Calculated properties

Task: estimate the DFT (r2SCAN) result for cubic AlAu3 (Pm-3m).
Answer: root mean square Fermi velocity 12.70 10⁵ m/s, ħω_p,a 8.62 eV, ωp (E ∥ b) 8.62 eV and c-axis plasma energy ħω_p 8.62 eV

Q: What does DFT (r2SCAN) give for tetragonal SnCa5Br4 (I4/m)?
A: The root mean square Fermi velocity is 4.64 10⁵ m/s, the ħω_p,a is 2.82 eV, the ωp (E ∥ b) is 2.82 eV and the c-axis plasma energy ħω_p is 3.36 eV.

Q: What does DFT (r2SCAN) give for tetragonal Al3CdSr (I4mm)?
A: The root mean square Fermi velocity is 9.23 10⁵ m/s, the ħω_p,a is 5.17 eV, the ωp (E ∥ b) is 5.17 eV and the c-axis plasma energy ħω_p is 1.97 eV.

Q: What does DFT (r2SCAN) give for orthorhombic TaO2 (Pca21)?
A: The root mean square Fermi velocity is 1.28 10⁵ m/s, the ħω_p,a is 1.20 eV, the ωp (E ∥ b) is 0.66 eV and the c-axis plasma energy ħω_p is 1.11 eV.